Simulation summary

With r2SCAN, quasi-harmonic to first order, we obtain for Sc3Te4 (space group I4/mmm) a mean linear thermal expansion coefficient at 300 K from r2SCAN of 13.3 10⁻⁶/K, a linear thermal expansivity α averaged from 300 K to 1000 K using the r2SCAN meta-GGA of 14.0 10⁻⁶/K, a Grüneisen γ (300 K, r²SCAN) of 1.534 and a r2SCAN thermal pressure coefficient at 300 K of 2.17 MPa/K.